Task: estimate the r²SCAN result for the tellurium 3d core state in tellurobismuthite (Bi$_{2}$Te$_{3}$) (reference: NiTe2, in space group 164).
Answer: binding energy from the valence band top 572.05 eV, binding energy shift -0.57 eV, initial state part of the shift -0.92 eV and screening part of the shift 0.35 eV

Task: estimate the r²SCAN result for the N 1s core level of Si(CN2)2 in Pn-3m (reference: TiN, in space group 225).
Answer: binding energy from the valence band top 397.49 eV, binding energy shift 0.32 eV, initial state part of the shift -2.39 eV and screening part of the shift 2.71 eV

Task: estimate the HSE06 result for the phosphorus 2p3/2 core state in zinc-blende AlP in F-43m, No. 216.
Answer: binding energy from the valence band top 127.30 eV

Task: estimate the r²SCAN result for the Bi 4f core level of rhombohedral BiFeO3 in R3c (reference: bismuth, in space group 166).
Answer: binding energy from the valence band top 157.36 eV, binding energy shift 0.36 eV, initial state part of the shift -0.66 eV and screening part of the shift 1.02 eV

Task: estimate the r²SCAN result for the tellurium 3d core state in beta-GaTe (reference: NiTe2, in space group 164).
Answer: binding energy from the valence band top 573.10 eV, binding energy shift 0.48 eV, initial state part of the shift -0.43 eV and screening part of the shift 0.90 eV

Q: What does HSE06 give for the S 2p3/2 core level of BaSeS2 in P-421m?
A: The binding energy from the valence band top is 160.53 eV.

Task: estimate the r²SCAN result for the tellurium 3d core state in indium telluride In$_{4}$Te$_{3}$ in Pnnm, No. 58 (reference: NiTe2, in space group 164).
Answer: binding energy from the valence band top 572.50 eV, binding energy shift -0.12 eV, initial state part of the shift -0.69 eV and screening part of the shift 0.57 eV

Q: What does HSE06 give for the silicon 2p3/2 core state in Si-I?
A: The binding energy from the valence band top is 98.82 eV.

Task: estimate the HSE06 result for the magnesium 2p3/2 core state in pyrite-type MgTe$_{2}$.
Answer: binding energy from the valence band top 49.85 eV